DFT results

With r²SCAN+rVV10, we obtain for K3TaTe5 (space group P-62m) a net magnetic moment of 0.0 μB per atom.
Calculations on MnAg2Au2 (space group C2/m) with DFT-PBE yield a net magnetic moment of 0.8 μB per atom.
Calculations on GeAsSe (space group Amm2) with r²SCAN+rVV10 yield a net magnetic moment of 0.0 μB per atom.
With DFT-r2SCAN, we obtain for SrOsCdH6 (space group F-43m) a net magnetic moment of 0.0 μB per atom.
With r²SCAN+rVV10, we obtain for K2TlCl3 (space group Cmmm) a net magnetic moment of 0.0 μB per atom.
Calculations on MnReI2Cl4 (space group C2) with r²SCAN+U yield a net magnetic moment of 0.0 μB per atom.
With r²SCAN+rVV10, we obtain for HgPo (space group F-43m) a net magnetic moment of 0.0 μB per atom.
With DFT-r2SCAN, we obtain for Cu2Al2Si3P7 (space group P1) a net magnetic moment of 0.0 μB per atom.
Calculations on Hf2NbN3 (space group P-6m2) with DFT-r2SCAN yield a net magnetic moment of 0.0 μB per atom.
Calculations on K2OsI6 (space group P21/c) with DFT-r2SCAN yield a net magnetic moment of 0.2 μB per atom.
Calculations on Th3Mg2C (space group P4132) with DFT-PBEsol yield a net magnetic moment of 0.0 μB per atom.
Calculations on Ru3Al (space group Fm-3m) with DFT (LDA) yield a net magnetic moment of 0.0 μB per atom.
Calculations on Zr2ONCl2 (space group R3m) with r²SCAN+rVV10 (remark: the magnetic order is undecided) yield a net magnetic moment of 0.0 μB per atom.
With r²SCAN+rVV10, we obtain for Cd(OH)2 (space group Cm) a net magnetic moment of 0.0 μB per atom.
Calculations on La2MnPdO6 (space group P21/c) with DFT-PBE yield a net magnetic moment of 0.3 μB per atom.
Calculations on KPt3Al2 (space group P6/mmm) with DFT-r2SCAN yield a net magnetic moment of 0.0 μB per atom.
Calculations on La2CuAgSb4 (space group P-4m2) with DFT-r2SCAN yield a net magnetic moment of 0.0 μB per atom.
With DFT-PBE, we obtain for VB2 (space group P63/mmc) a net magnetic moment of 0.0 μB per atom.
Calculations on SrPbF6 (space group P42/mcm) with DFT-r2SCAN yield a net magnetic moment of 0.0 μB per atom.
Calculations on Y2SnSe5 (space group I4/mmm) with r²SCAN+rVV10 yield a net magnetic moment of 0.0 μB per atom.
With DFT-r2SCAN, we obtain for Cu2GeSe3 (space group C2) a net magnetic moment of 0.0 μB per atom.
Calculations on BaBe2N2 (space group I4/mcm) with DFT-r2SCAN yield a net magnetic moment of 0.0 μB per atom.
With DFT-r2SCAN, we obtain for Ba2AgWO6 (space group C2/m) a net magnetic moment of 0.0 μB per atom.
With DFT-r2SCAN, we obtain for sphalerite (ZnS) a net magnetic moment of 0.0 μB per atom.
Calculations on LiAuI2 (space group C2/m) with r²SCAN+rVV10 yield a net magnetic moment of 0.0 μB per atom.
With DFT-PBEsol, we obtain for NaOH·H2O (space group Cc) a net magnetic moment of 0.0 μB per atom.
Calculations on Li2CaCr2O8 (space group P-3) with DFT-r2SCAN yield a net magnetic moment of 0.0 μB per atom.
With DFT-r2SCAN, we obtain for LiNi2CuB2 (space group P6222) a net magnetic moment of 0.0 μB per atom.
Calculations on Cs5AgCl4 (space group R-3m) with DFT-r2SCAN yield a net magnetic moment of 0.0 μB per atom.
Calculations on Ni9O8F2 (space group C2/m) with r²SCAN+U yield a net magnetic moment of 0.1 μB per atom.
Calculations on CsScI3 (space group P63/mmc) with r²SCAN+rVV10 yield a net magnetic moment of 0.0 μB per atom.
Calculations on GeSi2Se6 (space group P1) with DFT-r2SCAN yield a net magnetic moment of 0.0 μB per atom.